Compound	Symmetry	Theory	Bulk modulus [GPa]	experiment
C6H12N6O10Zn	P-1	r2SCAN+rVV10	25	-
elemental bismuth-II	-	r2SCAN+rVV10	40	Bi (R-3m): bulk modulus 30.973 GPa (298 K, isothermal)
WRe₄C₂N	P-6m2, No. 187	DFT-r2SCAN	417	-
SmOs₂Si₂	I4/mmm, No. 139	DFT-r2SCAN	166	-